DFT results

MACE-MPA-0 (machine-learned potential) predicts that Fe2CoNi in P4/mmm, #123 has a unit-cell volume of 46.88 Å³ and a number of atoms in the cell of 4. HSE06+D3 gives Ag2HgGeTe2Se2 in C2 a conventional cell volume of 441.0 Å³ and a number of formula units Z of 2. rVV10 predicts that HOF in P212121 (remark: doubtful: two programs disagree under rVV10) has a volume of the conventional unit cell (12 atoms) of 111.2 Å³. DFT (r2SCAN) predicts that TaW6Mo5 in Immm, #71 has a cell volume (24 atoms) of 382.3 Å³. DFT (r2SCAN) gives MnPdSn in F-43m, #216 a cell volume (Z = 4) of 238.3 Å³ and a volume per atom of 19.86 Å³. DFT (PBE) gives LaGaSb2 in C222_1, #20 a cell volume (16 atoms) of 450.7 Å³. DFT (PBE) predicts that CdHgSnS4 in I-4, #82 has a volume of the conventional unit cell (Z = 2) of 375.0 Å³. DFT (r2SCAN) predicts that Ga2NAs in P3m1 has a volume of the unit cell of 133.2 Å³, a number of atoms in the cell of 8 and a volume per atom of 16.65 Å³. HSE12s predicts that Sc2LiGa2 in P4/mbm has a unit-cell volume of 194.6 Å³ and a number of formula units Z of 2. DFT (r2SCAN) predicts that yttrium scandate in P6_3/mmc, #194 has a volume of the unit cell of 135.1 Å³, a number of atoms in the cell of 10 and a volume per atom of 13.51 Å³. PW91 gives Sr3CdFe2O6 in C2/m, #12 a conventional cell volume of 348.4 Å³ and a number of formula units Z of 2. EAM (force field) gives TiFe4Au in F-43m, #216 a unit cell volume of 318.0 Å³ and a number of atoms in the cell of 24. TPSS gives Mg2PtAl in P6_3/mmc, #194 a volume of the conventional unit cell (Z = 2) of 143.0 Å³ and a volume per atom of 17.87 Å³. DFT (r2SCAN) gives LuPb3 in Pm-3m, #221 a cell volume of 112.4 Å³ and a number of atoms in the cell of 4. r2SCANh gives Ba3Lu2WO9 in P-3m1, #164 a cell volume (15 atoms) of 223.9 Å³ and a volume per atom of 14.93 Å³. PBE+D4 predicts that trigonal Se in P3221 has a unit-cell volume (3 atoms) of 73.04 Å³ and a volume per atom of 24.35 Å³.